According to PBEsol, theta-Al2O3 in C2/m has a unit cell volume (Z = 4) of 190.6 Å³.

At the rev-vdW-DF2 level, Zr2O2TeS in Imma shows a unit cell volume of 440.8 Å³ and a number of atoms in the cell of 24.

According to PBE, BaPdF4 in I4/mcm has a volume of the conventional unit cell (24 atoms) of 430.8 Å³ and a volume per atom of 17.95 Å³.

According to r²SCAN+U, CsTl2NpI8 in P-1 has a conventional cell volume of 538.2 Å³ and a number of atoms in the cell of 12.